Calculated properties

According to r2SCAN, Au2S (Pn-3m) (at 300 K) has a median free path ℓ of the phonons that carry heat of 6.6 nm, a median velocity of the phonons responsible for heat conduction of 1.3 km s⁻¹ and a thermal-conductivity-weighted median phonon lifetime of 4.6 ps.